First-principles data

Co2Fe5 (space group No. 12)
functional: r²SCAN
ΔE_hull: 58 meV atom⁻¹
cohesive energy per atom: 4.77 eV/atom
total DOS at the Fermi energy: 0.39 per eV per atom
γ_bare: 6.37 mJ/(mol K²)
D_calc: 8.21 g/cm³